Computed values

Q: What does Boltzmann equation in r2SCAN+rVV10 give for Rb2SnTe4 (Pnma) (temperature: 300)?
A: The average κ_lat (r2SCAN+vdW, 300 K) is 0.30 W/(m·K), the lowest directional κL at 300 K (r2SCAN, phonon BTE) is 0.24 W/(m·K), the max/min LTC anisotropy at 300 K (DFT-r2SCAN + BTE) is 1.57, the mean phonon Γ/ω at 300 K (r2SCAN BTE) is 4.93 % and the Wigner coherence term as a fraction of the total lattice thermal conductivity at 300 K (r2SCAN, Boltzmann transport) is 35.70 %.

Measurements on MoS2 (P63/mmc) find a thermal conductivity of 52 W/(m K) (298 K, few-layer).
Task: estimate the Boltzmann equation in r2SCAN+D4 result for rhombohedral molybdenum(IV) sulfide (temperature: 300).
Answer: average κ_lat (r2SCAN+vdW, 300 K) 68.0 W/(m·K), lowest directional κL at 300 K (r2SCAN, phonon BTE) 2.65 W/(m·K), max/min LTC anisotropy at 300 K (DFT-r2SCAN + BTE) 38.32, mean phonon Γ/ω at 300 K (r2SCAN BTE) 0.20 % and Wigner coherence term as a fraction of the total lattice thermal conductivity at 300 K (r2SCAN, Boltzmann transport) 0.04 %